DFT results

Formula	Symmetry	Theory	Remark	Result
AlGa$_{4}$InNAs$_{5}$	Cm	PET-OMat-S (machine-learned potential)	-	volume of the conventional unit cell 533.4 Å³; number of atoms in the cell 24
NbMo$_{2}$WSe$_{8}$ (niobium molybdenum tungsten selenide)	Pmm2	r2SCAN+D3(BJ)	-	volume of the conventional unit cell (12 atoms) 249.5 Å³
ZnScAlTe$_{4}$ (zinc scandium aluminum telluride)	I$\bar{4}$	r2SCAN meta-GGA	-	volume of the conventional unit cell 471.5 Å³; number of formula units Z 2
Mo$_{4}$RuAlN$_{2}$ (molybdenum ruthenium aluminum nitride)	P$\bar{6}$m2	GGA-PBEsol	-	volume of the conventional unit cell 98.92 Å³; number of atoms in the cell 8
MgSiSe3	P21	r2SCAN+rVV10	-	volume of the conventional unit cell (Z = 4) 525.2 Å³
K$_{2}$IrC$_{2}$ (potassium iridium carbide)	P$\bar{3}$m1	r2SCAN meta-GGA	-	volume of the conventional unit cell 122.0 Å³; number of formula units Z 1
Mo3ReS6Se2	P3m1	GFN1-xTB (tight binding)	doubtful: it relaxed to a cell whose proportions differ from the given one's by over 8%	volume of the conventional unit cell 218.1 Å³; number of formula units Z 1; volume per atom 18.18 Å³
CuInSe2	P-4m2	PET-OMAD-S (machine-learned potential)	-	volume of the conventional unit cell 96.40 Å³; number of atoms in the cell 4
FeNi3	I4/mmm	MACE-MPA-0 (machine-learned potential)	-	volume of the conventional unit cell 89.40 Å³; number of formula units Z 2
NiAs-type NbS	P63/mmc	LAK	-	volume of the conventional unit cell (4 atoms) 65.77 Å³; volume per atom 16.44 Å³
Y2Pd3ZnSi4	P-4m2	PET-OMAD-S (machine-learned potential)	-	volume of the conventional unit cell 167.6 Å³; number of atoms in the cell 10; volume per atom 16.76 Å³
NbMoSi (niobium molybdenum silicide)	Ima2	GGA-PBEsol	-	volume of the conventional unit cell (12 atoms) 181.1 Å³; volume per atom 15.09 Å³
Cd$_{3}$Mg$_{2}$S$_{3}$Se$_{2}$	R3m	r2SCAN meta-GGA	-	volume of the conventional unit cell (hexagonal axes) 769.4 Å³; number of formula units Z 3
KOs$_{2}$O$_{6}$ (potassium osmium oxide)	Fm$\bar{3}$m	GGA-PBE	-	volume of the conventional unit cell 452.5 Å³; number of atoms in the cell 36
SnGe$_{3}$S$_{4}$	Cmmm	SevenNet-l3i5 (machine-learned potential)	-	volume of the conventional unit cell 343.6 Å³; number of formula units Z 2; volume per atom 21.48 Å³
Pt3Al	I4/mcm	MEAM (force field)	doubtful	volume of the conventional unit cell (Z = 4) 231.8 Å³
SO$_{2}$ (sulfur dioxide)	P2$_{1}$2$_{1}$2$_{1}$	DFT-LDA	-	volume of the conventional unit cell 174.4 Å³; number of formula units Z 4
NaLiNb$_{2}$O$_{6}$ (sodium lithium niobium oxide)	R3	MACE-MPA-0+D3(BJ) (machine-learned potential)	-	volume of the conventional unit cell (hexagonal axes) 348.2 Å³; number of formula units Z 3
W-Nb compound WNb	Fd$\bar{3}$m	PET-OMat-S (machine-learned potential)	-	volume of the conventional unit cell 273.2 Å³; number of formula units Z 8; volume per atom 17.07 Å³
Ca-Au-Ga compound CaAu$_{2}$Ga$_{3}$	P6/mmm	TM	-	volume of the conventional unit cell 112.1 Å³; number of formula units Z 1
Cd$_{3}$GaN (cadmium gallium nitride)	Pm$\bar{3}$m	GGA-PBEsol	-	volume of the conventional unit cell 94.87 Å³; number of formula units Z 1
Ba$_{12}$Pd$_{23}$B (barium palladium boride)	P3m1	r2SCAN meta-GGA	-	volume of the conventional unit cell (Z = 1) 783.0 Å³
Sr$_{24}$HfSn$_{3}$O$_{32}$ (strontium hafnium tin oxide)	Pm$\bar{3}$m	r2SCANh	-	volume of the conventional unit cell (Z = 1) 1034 Å³
ScZr2Al	P4/mmm	r2SCAN meta-GGA	-	volume of the conventional unit cell (4 atoms) 83.92 Å³